DFT results

- hexagonal Zr(0001) on tetragonal CuInSe2(101): r2SCAN+rVV10 with HSE06 band edges (remark: this method failed a lab check: a barrier's change between two metals on one substrate) n-type Schottky barrier height 0.27 eV, p-type Schottky barrier height 0.48 eV
- ordered Ba0.5Sr1.5Ge (space group Pmc2_1): r2SCAN + SOC spin splitting of the valence band 1 meV, spin-splitting coefficient αVB 0.18 eV Å, conduction-band spin splitting 0.00 meV, k-linear conduction-band spin-splitting coefficient 0.12 eV Å
- BGeO5P (space group P1): r2SCAN+rVV10 mass per unit volume 3.57 g/cc, E_compound − E_competing phases 68 meV/atom, atomisation energy per atom 5.70 eV/atom
- NbPt2Ti (space group Cmmm): r2SCAN occupation n_3d per Ti atom 2.8, centroid of the occupied Ti 3d PDOS (EF = 0) -2.02 eV, occupation n_4d per Nb atom 4.3, centroid of the occupied Nb 4d PDOS (EF = 0) -2.64 eV, occupation n_5d per Pt atom 8.8, centroid of the occupied Pt 5d PDOS (EF = 0) -4.20 eV